| Compound | Symmetry | Theory | Result |
|---|---|---|---|
| MgHfIrZn | F4̄3m | r²SCAN | energy above the hull (EAH) 76 meV/atom; cohesion energy 4.71 eV/atom; density of states at the Fermi level 0.51 per eV per atom; γ_bare 4.84 mJ/(mol K²); density 11.58 g cm⁻³; formation energy E_f calculated with spin–orbit coupling (SOC) -0.540 eV/atom |
| Pt₅SnSi | P4/mmm | r²SCAN | energy above the hull (EAH) 0.0 meV/atom; cohesion energy 5.76 eV/atom; density of states at the Fermi level 0.14 per eV per atom; γ_bare 2.31 mJ/(mol K²); density 16.72 g cm⁻³; formation energy E_f calculated with spin–orbit coupling (SOC) -0.525 eV/atom |
| La₅Sn₃P | P6₃/mcm | r²SCAN | energy above the hull (EAH) 5 meV/atom; cohesion energy 4.77 eV/atom; density of states at the Fermi level 0.14 per eV per atom; γ_bare 2.88 mJ/(mol K²); density 6.17 g cm⁻³; formation energy E_f calculated with spin–orbit coupling (SOC) -1.128 eV/atom |
| TlAgMnBr₆ | P312 | r2SCAN+U+rVV10 | energy above the hull (EAH) 48 meV/atom; density of states at the Fermi level 0.10 per eV per atom; γ_bare 1.98 mJ/(mol K²); density 5.57 g cm⁻³; formation energy E_f calculated with spin–orbit coupling (SOC) -0.715 eV/atom |
| BaCa2MgZn4 | R-3m | r²SCAN | energy above the hull (EAH) 126 meV/atom; cohesion energy 1.86 eV/atom; density of states at the Fermi level 0.82 per eV per atom; γ_bare 15.52 mJ/(mol K²); density 3.92 g cm⁻³ |
| KBa₂Zn₃F₁₂ | R3̄m | r²SCAN | energy above the hull (EAH) 72 meV/atom; cohesion energy 4.11 eV/atom; density of states at the Fermi level 0.53 per eV per atom; γ_bare 22.7 mJ/(mol K²); density 4.67 g cm⁻³ |
| La₂Ni₅Zn₅ | Pmmm | r²SCAN | energy above the hull (EAH) 51 meV/atom; cohesion energy 3.52 eV/atom; density of states at the Fermi level 0.58 per eV per atom; γ_bare 16.4 mJ/(mol K²); density 7.93 g cm⁻³ |
| Ba2InPbP | P21/m | r2SCAN+rVV10 | energy above the hull (EAH) 32 meV/atom; cohesion energy 3.63 eV/atom; density of states at the Fermi level 0.03 per eV per atom; γ_bare 0.30 mJ/(mol K²); density 5.64 g cm⁻³; formation energy E_f calculated with spin–orbit coupling (SOC) -0.896 eV/atom |
| HfNb₂Re₃ | P4/mmm | r²SCAN | energy above the hull (EAH) 0.0 meV/atom; cohesion energy 7.36 eV/atom; density of states at the Fermi level 0.62 per eV per atom; γ_bare 8.70 mJ/(mol K²); density 15.38 g cm⁻³; formation energy E_f calculated with spin–orbit coupling (SOC) -0.362 eV/atom |
| LaMgCuZn | F4̄3m | r²SCAN | energy above the hull (EAH) 31 meV/atom; cohesion energy 2.98 eV/atom; density of states at the Fermi level 0.45 per eV per atom; γ_bare 4.28 mJ/(mol K²); density 5.75 g cm⁻³ |
| BaCa2Ga2Ge2 | Immm | r²SCAN | energy above the hull (EAH) 8 meV/atom; cohesion energy 3.49 eV/atom; density of states at the Fermi level 0.26 per eV per atom; γ_bare 4.34 mJ/(mol K²); density 4.52 g cm⁻³ |
| NiMn₂Se₅ | Cmcm | r2SCAN+rVV10 | energy above the hull (EAH) 85 meV/atom; cohesion energy 3.70 eV/atom; density of states at the Fermi level 0.31 per eV per atom; γ_bare 5.76 mJ/(mol K²); density 5.62 g cm⁻³ |